Crystal & Space group & Functional & Band-gap shift per unit pressure [meV/GPa] & Theoretical volume deformation potential of the band gap a_V [eV] & Theoretical change in the smallest direct energy gap per unit volumetric strain [eV] & Bulk modulus under hydrostatic loading [GPa] & lab value \\
\hline
Bi1 In1 Pt2 Ti2 & I-42d & DFT-r2SCAN & 7.7 & -1.03 & -1.03 & 135 & - \\
Al1 O3 Y1 & Imma & DFT-r2SCAN & 2.2 & -0.45 & -0.45 & 205 & Al1 O3 Y1 (Pnma): bulk modulus = 200.4 GPa \\